Task: estimate the PBE result for Heusler InMnNi2.
Answer: magnetic moment per formula unit 4.22 μB

Q: What does r2SCAN give for Sc2CBr2 (space group P-3m1)?
A: The total spin moment per formula unit is 0.00 μB.

Q: What does r2SCAN give for InPd2Ni2Ac3La2 (space group P2/m)?
A: The magnetic moment per formula unit is 0.00 μB.

Task: estimate the r2SCAN+rVV10 result for WOI2 (space group C2/m) (remark: the magnetic order is undecided).
Answer: net moment per formula unit 0.00 μB

Q: What does r2SCAN+rVV10 give for ScNa3I6 (space group P-31c)?
A: The magnetic moment is 0.00 μB/formula unit.

Q: What does HSE06+D3 give for (CH3NH3)2HgI4 (space group Cmce)?
A: The total spin moment per formula unit is 0.00 μB.

Task: estimate the revTPSS result for L10 PdNi (space group P4/mmm).
Answer: magnetic moment 1.12 μB/formula unit

Task: estimate the r2SCAN result for IrGa2O6 (space group Pnnm).
Answer: total spin moment 0.00 μB per formula unit

Task: estimate the r2SCAN result for Hf4InC3 (space group P63/mmc).
Answer: net moment 0.00 μB/formula unit

Task: estimate the r2SCAN+rVV10 result for Nb3I7Cl (space group P3m1).
Answer: total magnetic moment 0.00 μB per formula unit

Task: estimate the r2SCAN+rVV10 result for TaFr2OF5 (space group P2_1/m).
Answer: magnetic moment per formula unit 0.00 μB

Q: What does r2SCAN give for PdYGe (space group Pnma)?
A: The total magnetic moment per formula unit is 0.00 μB.